First-principles data

compound & symmetry & system & method & result & experiment \\
\hline
cubic TiS2 & Fd-3m & - & DFT-r2SCAN & lattice constant a 9.809 Å; density 3.152 g/cm³; mean distance to the nearest neighbour 2.428 Å; shortest distance from Ti to its first shell of neighbours 2.428 Å; longest distance from Ti to its first shell of neighbours 2.428 Å & TiS2 (C6, P-3m1): density = 3.27 g/cm³ \\
AlSiS & R-3m & temperature: 300 & HSE06+D3 & lattice thermal conductivity in its best direction at 300 K by the Boltzmann equation in HSE06 40.76 W/(m K); mean lattice thermal conductivity with one isotope of each element at 300 K by the Boltzmann equation in HSE06 29.26 W/(m K); share of the heat-carrying phonons' scattering that is by four-phonon collisions at 300 K by the Boltzmann equation in HSE06 7.0 %; free path beyond which half of the heat is carried at 300 K by the Boltzmann equation in HSE06 79.2 nm; lattice thermal conductivity along a at 300 K by the Boltzmann equation in HSE06 40.76 W/(m K); lattice thermal conductivity along b at 300 K by the Boltzmann equation in HSE06 40.76 W/(m K) & - \\